{"compound": "CoMn₅Ti₆", "space_group": "Immm", "method": "r2SCAN with spin–orbit coupling", "spin-only saturation magnetization μ₀M_s [T]": 0.27}